hexagonal TaFe3B2 (P6/mmm) / DFT-r2SCAN / ΔE_f: -0.17 eV atom⁻¹
rhombohedral NiAgSn6 (R-3), 119Sn Mössbauer spectrum / DFT-r2SCAN / Sn isomer shift relative to CaSnO3 or SnO2: 2.51 mm/s / ΔE_Q(Sn): 1.33 mm/s / electric field gradient (EFG) V_zz at tin nuclei: -15.8 ×10²¹ V/m² / asymmetry parameter of the electric field gradient at Sn: 0.31
Rb2TiSi3O9 (P63/m), (10-10) surface, ending in half a plane of O over O, from the bulk band edges / DFT-r2SCAN / E_vac − E_CBM: 2.67 eV
monoclinic BiCu2Se3 (C2/m) / r²SCAN+rVV10 / interband contribution to ε_2 at 3 eV: 12 / interband contribution to ε_2 at 5 eV: 8.0